DFT results

HSE predicts that AuInTe2 (space group I-42d) (remark: without spin-orbit coupling) has a theoretical band gap of 0.05 eV.
r²SCAN gives intermetallic Mg₃Pd₁₂Sn (space group P4/mmm, no. 123) a product of resistivity and electron mean free path along the least favourable axis of 20.2 ×10⁻¹⁶ Ω m².
r2SCAN with HSE06 band edges gives Cl at the F position (Cl_{F}) in rutile MgF₂ (under the most favorable growth conditions for the defect) a defect formation energy at the valence band maximum (q = +2) of -0.38 eV, a defect formation energy at the valence band maximum (q = +1) of -0.38 eV and a defect formation energy at the valence band maximum (q = 0) of 1.30 eV.
r²SCAN predicts that CaZnZr₂N₄ (calcium zinc zirconium nitride) (space group Cmcm, no. 63) (calculated at 300 K) has a 50% thermal conductivity accumulation frequency at 100 nm grain size of 143 1/cm and a 90% thermal conductivity accumulation frequency at 100 nm grain size of 374 1/cm.
r2SCAN+rVV10 with HSE06 band edges gives a native As interstitial (Asᵢ) in ordered GaSb₀.₂₅As₀.₇₅ (space group P-43m, no. 215) (under the most favorable growth conditions for the defect) a defect formation energy at the valence band maximum (q = +2) of 3.51 eV, a defect formation energy at the valence band maximum (q = +1) of 3.15 eV, a defect formation energy at the valence band maximum (q = 0) of 3.38 eV and a defect formation energy at the valence band maximum (q = -1) of 3.88 eV.
MACE-MPA-0 (machine-learned potential) gives HfSeH₂ (space group R3m, no. 160) (ε_biax = -2.25% in the (0001) plane) a lowest zone-centre optic mode frequency (negative when imaginary) of 155.2 1/cm.
r²SCAN gives Mg₂HfO₄ (magnesium hafnium oxide) (space group C2/m, no. 12) (calculated at 600 K) a 50% thermal conductivity accumulation frequency at 100 nm grain size of 86 1/cm and a 90% thermal conductivity accumulation frequency at 100 nm grain size of 401 1/cm.
r²SCAN gives Ba₂YV₃O₁₁ (barium yttrium vanadium oxide) (space group P2₁/c, no. 14) an occupation n_2p per O atom of 4.9 and an occupied O 2p band center relative to the valence band maximum of -1.78 eV.
r²SCAN predicts that Sc₄Pt₇Si₂ (scandium platinum silicide) (space group Pbam, no. 55) has a formation enthalpy of -1.26 eV atom⁻¹.
r2SCAN+rVV10 predicts that Im-3m K(110) on Pnma YF3(010) has a minimum interfacial distance of 2.64 Å and an interface dipole of 0.09 eV.
r2SCAN+U gives Li₆MnFe₂O₆ (lithium manganese iron oxide) (space group C2/m, no. 12) an electron effective mass m_e* along the b direction of 3.6 m₀, an electron effective mass along [101] of 12 m₀ and an electron mass 20° off the c-axis of 17 m₀.
HSE predicts that B at the Si position (B_{Si}) in hydrogenated amorphous silicon, with 10% H (average over sites) (remark: this method failed its lab check in oxides; a learned potential made the glass; the carrier often lies away from the defect) has an acceptor ionization energy (0/-) of 0.40 eV and a (0/-) charge transition level below the CBM of 1.07 eV.
r2SCAN shifted to the HSE06 gap predicts that lithiotantite (LiTa₃O₈) has a refractive index n (λ → ∞) of 2.11, an ε_∞ of 4.46, a refractive index n (λ = 589 nm) of 2.16, a long-wavelength Δn of 0.065, a birefringence (λ = 589 nm) of 0.070 and an Abbe number (ν_d) of 32.
r2SCAN+rVV10 predicts that Pbcn MgTe2O5(110) on P63/mmc MoSe2(0001) has an interface separation energy of 0.28 J/m^2, a minimum interfacial distance of 3.13 Å and an interface dipole of 0.26 eV.
r²SCAN gives LaIrF₆ (lanthanum iridium fluoride) (space group Fm-3m, no. 225) an elastic stiffness constant C11 of 212 GPa, an elastic stiffness constant C12 of 21.0 GPa and an elastic stiffness constant C44 of 6.9 GPa.
r2SCAN+rVV10 gives Sr₂SbH (space group P4/nmm, no. 129) (calculated at 600 K) a 100 × F_cubic/F_harmonic at classical thermal displacements of 25, a four-phonon share of heat-carrying phonon scattering in per cent of 27 and a coherence contribution to lattice thermal conductivity in percent of 7.
r²SCAN predicts that the (100) surface of MgRh3Al2 (space group P4/mmm) (ending in 3 Rh over MgAl2) has a work function of 4.07 eV.
r²SCAN gives Hf6P2S (space group C2/m) a principal EFG component V_zz at the P site of -2.22 ×10²¹ V/m², a quadrupole asymmetry parameter for phosphorus of 0.42, a principal EFG component V_zz at the S site of -1.84 ×10²¹ V/m², a quadrupole asymmetry parameter for sulfur of 0.53, an abs(C_Q) for S of 3.09 MHz and a highest NQR transition frequency for S of 1.62 MHz.
r²SCAN predicts that Ca3Cu2Sn3 (space group Cmcm) has a reflectivity at 450 nm of 49 %, a reflectivity at 550 nm of 52 %, a reflectivity at 633 nm of 53 % and a reflectivity at 650 nm of 53 %.
GGA-PBEsol gives intermetallic Ba₂Ag₄In₃Ga (space group P-4m2, no. 115) (-1% uniaxial deformation along [110]) a density of states N(E) averaged over approximately E_F ± 0.2 eV of 0.671 states/eV per atom, a strain energy of 0.200 meV/atom and a stress along the uniaxial loading direction (positive for tension) of -0.220 GPa.
r²SCAN predicts that intermetallic W₃RuIr₂ (space group P4/mmm, no. 123) has a volume per atom of 14.8 Å³ per atom.
MACE-MPA-0 (machine-learned potential) gives InGa₂Al₃Sb₆ (indium gallium aluminum antimonide) (space group P3m1, no. 156) a lowest zone-centre optic mode frequency (negative when imaginary) of 28.26 1/cm.
r2SCAN+rVV10 gives P-3m1 ZrS₂(0001) covered by Pm-3m ZrRu(110) a minimum interfacial distance of 2.35 Å and an interface dipole of -1.02 eV.
GGA-PBEsol predicts that Ag₃CuS₂ (silver copper sulfide) (space group I4₁/a, no. 88) (ε_biax = -1.6% in the (001) plane) (remark: doubtful) has an extinction coefficient at 589 nm of 1.482.
r²SCAN predicts that intermetallic MgNb₂Co₂ (space group P4/mbm, no. 127) has an interband contribution to ε_2 at 0.5 eV of 62, an interband contribution to ε_2 at 0.75 eV of 41, an interband contribution to ε_2 at 1 eV of 36, an interband contribution to ε_2 at 1.25 eV of 34, an interband contribution to ε_2 at 1.5 eV of 32 and an interband contribution to ε_2 at 2 eV of 28.
r²SCAN predicts that V₄AlC₂Sb (space group P-6m2, no. 187) has a bulk modulus B_0 of 163 GPa.
HSE gives a neutral Sb interstitial in LiMnSb (space group P4/nmm) (24-atom cell) (remark: doubtful) a net spin magnetization integrated over the cell of 1 μB.
DD-r2SCANH with spin-orbit coupling gives GeSi₈C₉ (space group P3m1, no. 156) a theoretical band gap of 2.95 eV.
r2SCAN shifted to the HSE06 gap with spin–orbit coupling gives TlInSiF₆ (space group P3m1, no. 156) a refractive index n (λ → ∞) of 1.74, an ε_∞ of 3.03, a refractive index n (λ = 589 nm) of 1.78, a long-wavelength Δn of 0.023, a birefringence (λ = 589 nm) of 0.025 and an Abbe number (ν_d) of 24.
PBEsol+DMFT gives intermetallic Co₅Ni₄ (space group I4/mmm, no. 139) (+0.75% shear deformation between [001] and [110]) a highest long-lived on-site d-electron moment in the paramagnetic (PM) phase of 0.949 μB, a highest instantaneous on-site magnetic moment of the d electrons of 1.653 μB and a quasi-particle mass in units of the bare band mass of 2.415.
r²SCAN predicts that IrP₃O₉ (space group P-1, no. 2) has an energy separation ΔE to the next valence band of 0.06 eV.
r²SCAN gives intermetallic Pt₃In₂ (space group P6₃/mmc, no. 194) (calculated at 300 K) a 100 × F_cubic/F_harmonic at classical thermal displacements of 19, a four-phonon share of heat-carrying phonon scattering in per cent of 6 and a coherence contribution to lattice thermal conductivity in percent of 7.